Simulation summary

Calculations on SrCaPd5Ge2 (P4/mmm) with DFT (r2SCAN) yield a permittivity at 633 nm (ε1) of -4.4 and a permittivity at 633 nm (ε2) of 16.
With DFT (r2SCAN), we obtain for F₃O₂Rb₂V (Pnma) a computed band gap of 3.42 eV.
Calculations on neutral interstitial oxygen (Oᵢ) in CCr₄N₃Nb₄ (Amm2) (relative to the pure elements, supercell of 24 atoms) with DFT (LDA) (remark: doubtful: it includes the strain energy of another functional's geometry) yield a formation energy of 0.77 eV.
With DFT (r2SCAN), we obtain for a dilute Si solute in Hf2C (Fd-3m) (remark: it replaces C; with a chemical potential of -2.32 eV for the replaced atom) a heat of solution from its element of 0.53 eV.
Calculations on SnO₂(101) with a CuBS₂(103) overlayer with r2SCAN+rVV10 yield a work of separation of 0.79 J/m², a shortest distance across of 1.91 Å and an interface dipole of -0.78 eV.
With DFT-PBEsol, we obtain for GaAuBi2 (R3m) a formation energy of 0.18 eV per atom.
With DFT (r2SCAN), we obtain for AgAu₂Ca (Cmcm) a field gradient Vzz (Ca) of -0.53 ×10²¹ V/m², a field gradient's asymmetry (Ca) of 0.16, a quadrupole coupling size (Ca) of 0.525 MHz, a highest NQR line (Ca) of 0.112 MHz, a field gradient Vzz (Ag) of 3.53 ×10²¹ V/m² and a field gradient's asymmetry (Ag) of 0.46.
Calculations on Au₂Ga₁₃ (P1̄) with DFT (r2SCAN) yield a mean Bader basin volume (Au) of 23.0 Å³ and a mean Bader basin volume (Ga) of 17.7 Å³.
With r2SCAN+rVV10, we obtain for Cu3(TeO3)2Br2 (C2/m) an energy above hull of 6 meV/atom, a cohesive energy of 3.74 eV/atom, a density of 5.19 g/cm³ and a formation energy with spin-orbit coupling of -0.856 eV/atom.
With DFT-PBEsol, we obtain for high-temperature Ge₃Ru₂ (-1.5% equibiaxial strain in (001)) (remark: without LO-TO splitting) a highest zone-center phonon frequency of 341 cm⁻¹.
Calculations on rhombohedral Al₂O₃(0001) with a hexagonal C(0001) overlayer with r2SCAN+rVV10 yield a shortest distance across of 2.84 Å and an interface dipole of -0.858 eV.
With DFT (r2SCAN), we obtain for Ge₂Ir₂Mg (P4/nmm) a states at the Fermi level of 0.31 per eV per atom.